First-principles data

r²SCAN+rVV10 run on KMgHgCl5 [C2/c] finished: minimum magnesium–chlorine bond distance d_min = 2.45 Å, minimum mercury–chlorine bond distance d_min = 2.50 Å, minimum potassium–chlorine bond distance d_min = 3.09 Å
HSEsol run on chalcopyrite MgSnAs2 finished: volume = 27.0 Å^3/atom
hybrid DFT (HSE06) run on BaTaF7 [Pa-3], Ti on Ta's site finished: trap level Et − Ev (0/-) = 2.25 eV, trap depth Ec − Et (0/-) = 5.82 eV, trap level Et − Ev (-/2-) = 7.03 eV, trap depth Ec − Et (-/2-) = 1.03 eV
r²SCAN+rVV10 run on CaBi [C2/m] finished: ρλ along the worst axis = 121 ×10⁻¹⁶ Ω m²
r²SCAN+rVV10 run on KPrGeSe4 [P21] finished: B/G ratio = 1.72, longitudinal wave velocity = 3.05 km s⁻¹, transverse elastic wave velocity vt = 1.74 km s⁻¹, average acoustic velocity = 1.94 km s⁻¹, Debye characteristic temperature = 187 K, κL,min = 0.38 W m-1 K-1
r²SCAN+rVV10 run on Ca2TeS [P63/mmc] finished: energy above the hull (EAH) = 62 meV atom⁻¹, cohesive energy Ec = 4.65 eV atom⁻¹, calculated density = 3.66 g/cm3, SOC-corrected formation energy = -2.139 eV atom⁻¹
DFT (r2SCAN) run on BaZnOS [Cmcm] finished: average ħω_LO = 39 meV
DFT (r2SCAN) run on LaRu2As2 [I4/mmm] finished: stiffness coefficient c11 = 243 GPa, stiffness coefficient c12 = 101 GPa, stiffness coefficient c13 = 80.0 GPa, stiffness coefficient c33 = 101 GPa, stiffness coefficient c44 = 47.8 GPa, stiffness coefficient c66 = 105 GPa
DFT (r2SCAN) run on La2Pd9Al [Cmmm] finished: number of 5d electrons per lanthanum atom in filled states = 1.9, DOS-weighted average of E − EF over occupied La 5d states = -2.80 eV, number of 4f electrons per lanthanum atom in filled states = 0.2, DOS-weighted average of E − EF over occupied La 4f states = -2.19 eV, number of 4d electrons per palladium atom in filled states = 9.3, DOS-weighted average of E − EF over occupied Pd 4d states = -2.78 eV
DFT (r2SCAN) run on AgCrHfS4 [P2/m] finished: energy offset ΔE to the next same-spin valence band = 0.01 eV
r²SCAN+rVV10 run on TlAg2RhBr6 [R-3] finished: electron effective mass m* = 0.97 m0
r²SCAN+rVV10 run on Ba2In2Bi2Sb [C2/m] finished: number of 5p electrons per barium atom in filled states = 6.0, DOS-weighted average of E − EF over occupied Ba 5p states = -13.95 eV, number of 5s electrons per indium atom in filled states = 1.3, DOS-weighted average of E − EF over occupied In 5s states = -5.04 eV, number of 5p electrons per indium atom in filled states = 1.9, number of 6s electrons per bismuth atom in filled states = 1.8